First-principles data

Task: estimate the r²SCAN+rVV10 result for LiSn2Se3 (Cmcm).
Answer: calculated bandgap 0.00 eV

Task: estimate the r²SCAN+U+rVV10 result for CaMnInO4 (Imma).
Answer: maximum on-site magnetic moment 3.44 Bohr magnetons, saturation magnetization 0.00 T and FM stabilisation energy against the most favourable competing order -30 meV per magnetic atom

Task: estimate the r2SCAN result for Li2HfF6 (P-31m).
Answer: ε_∞ (r2SCAN) 2.23

Q: What does PBE give for Pt/Ir/Ru(0001) (ε = −1%, T = 150 °C)?
A: The d-band center is -2.63 eV, the min. ΔE_ex with the 2nd layer is 0.59 eV, the E_ad of CO is -1.24 eV and the CO–metal stretching vibration frequency in the atop geometry is 500 cm^-1.

Q: What does PBEsol give for orthorhombic tridymite (SiO2) (C222_1)?
A: The static dielectric constant is 4.0.
Experimentally, SiO2 (amorphous, silica glass) has a static permittivity of 3.8 (298 K).

Q: What does r2SCAN give for GdAg2Si2 (I4/mmm)?
A: The maximum on-site magnetic moment is 7.10 Bohr magnetons, the saturation magnetization is 0.00 T, the abs((N_↑ − N_↓)/(N_↑ + N_↓)) at E_F is 0.0 % and the FM stabilisation energy against the most favourable competing order is -7 meV per magnetic atom.

Task: estimate the r²SCAN+U result for MnRuO4 (P2_1/c).
Answer: saturation magnetization 0.00 T

Q: What does PW91 give for AlBAs2 (R3m)?
A: The softest optical mode frequency at q = 0 (negative if unstable) is 90.26 cm^-1.

Task: estimate the PBEsol result for Sc4InN5 (C2/m).
Answer: cell parameter a 10.55 Å, lattice parameter b 3.198 Å, unit cell dimension c 7.801 Å, theoretical density 5.278 g/cm³, average nearest-neighbor distance 2.212 Å and lattice angle β of the conventional cell 119.3 °

Q: What does at 0 K, r²SCAN give for SrTe2O6 (P3)?
A: The largest clamped electro-optic coefficient is 11.77 pm/V, the maximum clamped electro-optic figure of merit n³r is 95.2 pm/V and the maximum clamped n³r/ε (ε along the applied field) is 4.36 pm/V.

Q: What does r2SCAN give for Al(HF2)F2 (P2_1/c)?
A: The E_form is -3.11 eV/atom.

Q: What does PBE give for TaNbN (P3m1)?
A: The density of states within about 0.2 eV of the Fermi energy is 0.385 states/eV per atom and the Fermi velocity averaged over the Fermi surface is 6.343 10⁵ m/s.

Task: estimate the r2SCAN result for HfTa3C4 (P4/mmm).
Answer: bulk modulus B_0 312 GPa

Task: estimate the PBE+D3(BJ) result for B2PSb (R3m) (+1.5% uniaxial strain along [0001]).
Answer: hole conductivity effective mass (directional harmonic mean) 0.263 mₑ

Q: What does PBE0 give for defect chalcopyrite CdIn2Te4 (I-4)?
A: The calculated bandgap is 2.03 eV.
Measurements on it find a band gap of 1.15 eV (293 K, indirect, unpolarized, optical absorption).

Q: What does r²SCAN+rVV10 give for CaAu6P2 (I4/mmm)?
A: The solar absorption efficiency of a flat surface is 38 %, the −ε_1/ε_2 at 633 nm is 0.22 and the reflectance R at λ = 633 nm is 54 %.

Q: What does PBEsol give for Ti2NbCN2 (I4/mmm)?
A: The resistivity ρ at 300 K is 17.5 μΩ cm.

Task: estimate the r²SCAN with independent particles and HSE06's gap, at 589 nm result for LiSr2ReO6 (I4/m).
Answer: refractive-index anisotropy Δn at 589 nm (when below the direct energy gap) 0.006 and index of refraction at λ = 589 nm (if hν is below the direct bandgap) 2.34

Q: What does r²SCAN+U give for BaHgCrF4 (P4/nmm)?
A: The maximum on-site magnetic moment is 2.95 Bohr magnetons, the saturation magnetization is 0.00 T and the FM stabilisation energy against the most favourable competing order is -3 meV per magnetic atom.

Task: estimate the PBEsol, quasi-harmonic to first order result for Heusler ScPd2Al (Fm-3m).
Answer: average α_L (PBEsol, 300–1000 K) 14.3 ×10⁻⁶ K⁻¹, mean linear thermal expansivity at 300 K calculated with the PBEsol functional 13.6 ×10⁻⁶ K⁻¹ and thermodynamic Gruneisen parameter γ_th from PBEsol at T = 300 K 2.32

Q: What does PBEsol give for the (11-20) surface of CSi3 (P3m1) (10.1 Å film)?
A: The density of states within about 0.2 eV of the Fermi energy is 0.170 states/eV per atom.

Task: estimate the WC result for HfSiO4 (I41/amd) (at 6 GPa) (remark: doubtful).
Answer: electron band mass 2.70 mₑ

Q: What does r2SCAN give for Li2MgH4 (P4_122)?
A: The E_form is -0.37 eV/atom.

Q: What does r2SCAN give for SrPtP (100) (P2_13)?
A: The work function φ is 3.48 eV.